DFT results

formula & space group & theory & L* (CIELAB colour) & color coordinate a* & CIELAB b* & chroma C* \\
\hline
Tl3AuO6 & P-1 & r2SCAN & 59 & 0.00 & -1 & 1 \\
Sr2FeZrO6 & Fm-3m & r2SCAN+U & 32 & 6 & -15 & 17 \\